DFT results

Calculations on K3BeZr6Cl15 [C2/c] with r2SCAN+rVV10 yield an electron density-of-states effective mass of 10 m₀, an effective DOS N_c (T = 300 K) of 8.1e+20 cm⁻³, an energy difference between the first and second conduction bands of 0.00 eV, an effective mass of holes of 2.7 m₀, a valence-band density-of-states effective mass of 2.9 m₀ and a VB effective density of states at 300 K of 1.2e+20 cm⁻³.

With r2SCAN+U, we obtain for Ca2NiMnCm2O8 [Cm] an electron density-of-states effective mass of 8.6 m₀, an effective DOS N_c (T = 300 K) of 6.4e+20 cm⁻³, an energy offset of the next same-spin conduction band of 0.46 eV, an effective mass of holes of 0.95 m₀, a valence-band density-of-states effective mass of 1.7 m₀ and a VB effective density of states at 300 K of 5.7e+19 cm⁻³.

With r2SCAN+rVV10, we obtain for Rb2TlNpS4 [No. 10] an electron density-of-states effective mass of 4.7 m₀, an effective DOS N_c (T = 300 K) of 2.6e+20 cm⁻³, an energy offset of the next same-spin conduction band of 0.17 eV, an effective mass of holes of 1.3 m₀, a valence-band density-of-states effective mass of 1.3 m₀ and a VB effective density of states at 300 K of 3.9e+19 cm⁻³.

With r2SCAN+rVV10, we obtain for Tl2PmYSe4 [No. 10] an electron density-of-states effective mass of 1.4 m₀, an effective DOS N_c (T = 300 K) of 4.4e+19 cm⁻³, an energy difference between the first and second conduction bands of 0.07 eV, an effective mass of holes of 0.28 m₀, a valence-band density-of-states effective mass of 0.30 m₀ and a VB effective density of states at 300 K of 4.1e+18 cm⁻³.